Computed values

| crystal | space group | case | method | remark | result |
|---|---|---|---|---|---|
| FeCo2B | Pnma, No. 62 | at 300 kelvin | r²SCAN | metallic, and in good metals electrons carry most of the heat; the lattice part leaves out scattering by electrons, so may be too high | lattice thermal conductivity (a) 9.8 W/(m K); lattice thermal conductivity (b) 11 W/(m K); lattice thermal conductivity (c) 8.2 W/(m K) |
| NiV2O6 | C2/m, No. 12 | at 300 kelvin | r2SCAN+U | - | lattice thermal conductivity 5.2 W/(m K); isotopically pure lattice thermal conductivity 5.2 W/(m K); lattice thermal conductivity in 100 nm grains 4.2 W/(m K); lattice thermal diffusivity 1.9 mm²/s; isochoric heat capacity 2.72 MJ/(m³ K); heat capacity weighted anharmonic linewidth percent of frequency 3.4 |
| tetragonal LaOF | - | at 300 kelvin | r²SCAN | - | lattice thermal conductivity (a) 8.3 W/(m K); lattice thermal conductivity (b) 8.3 W/(m K); lattice thermal conductivity (c) 4.7 W/(m K) |
| Cr2Al | I4/mmm, No. 139 | at 600 kelvin | r²SCAN | metallic, and in good metals electrons carry most of the heat; the lattice part leaves out scattering by electrons, so may be too high | lattice thermal conductivity (a) 28 W/(m K); lattice thermal conductivity (b) 28 W/(m K); lattice thermal conductivity (c) 22 W/(m K) |
| Cs2LiVS4 | Fddd, No. 70 | at 300 kelvin | r2SCAN+rVV10 | - | lattice thermal conductivity (a) 0.87 W/(m K); lattice thermal conductivity (b) 0.40 W/(m K); lattice thermal conductivity (c) 0.43 W/(m K) |
| Sr5Mn5O13 | P4/m, No. 83 | at 300 kelvin | r2SCAN+U | - | lattice thermal conductivity 4.1 W/(m K); isotopically pure lattice thermal conductivity 4.1 W/(m K); lattice thermal conductivity in 100 nm grains 3.1 W/(m K); lattice thermal diffusivity 1.5 mm²/s; isochoric heat capacity 2.73 MJ/(m³ K); heat capacity weighted anharmonic linewidth percent of frequency 2.2 |
| ZnInGaSe3S | P1, No. 1 | at 600 kelvin | r2SCAN+rVV10 | - | lattice thermal conductivity (a) 2.7 W/(m K); lattice thermal conductivity (b) 2.8 W/(m K); lattice thermal conductivity (c) 3.6 W/(m K) |
| Be2SnGeP4 | I-4, No. 82 | at 300 kelvin | r²SCAN | - | lattice thermal conductivity 40 W/(m K); isotopically pure lattice thermal conductivity 47 W/(m K); lattice thermal conductivity in 100 nm grains 11 W/(m K); lattice thermal diffusivity 22 mm²/s; isochoric heat capacity 1.78 MJ/(m³ K); heat capacity weighted anharmonic linewidth percent of frequency 0.26 |
| Al2CrO5 | C2/c, No. 15 | at 300 kelvin | r2SCAN+U | - | lattice thermal conductivity (a) 14 W/(m K); lattice thermal conductivity (b) 14 W/(m K); lattice thermal conductivity (c) 17 W/(m K) |
| Ba2ZnS2F2 | P-4m2, No. 115 | at 300 kelvin | r²SCAN | - | lattice thermal conductivity 3.6 W/(m K); isotopically pure lattice thermal conductivity 3.6 W/(m K); lattice thermal conductivity in 100 nm grains 2.5 W/(m K); lattice thermal diffusivity 2.0 mm²/s; isochoric heat capacity 1.79 MJ/(m³ K); heat capacity weighted anharmonic linewidth percent of frequency 2.4 |
| CaTa2O6 | C2/m, No. 12 | at 600 kelvin | r²SCAN | - | lattice thermal conductivity (a) 3.5 W/(m K); lattice thermal conductivity (b) 5.8 W/(m K); lattice thermal conductivity (c) 2.5 W/(m K) |
| Lu4Zr3O12 | P1, No. 1 | at 600 kelvin | r²SCAN | - | lattice thermal conductivity 1.9 W/(m K); isotopically pure lattice thermal conductivity 1.9 W/(m K); lattice thermal conductivity in 100 nm grains 1.6 W/(m K); lattice thermal diffusivity 0.61 mm²/s; isochoric heat capacity 3.06 MJ/(m³ K); heat capacity weighted anharmonic linewidth percent of frequency 6.6 |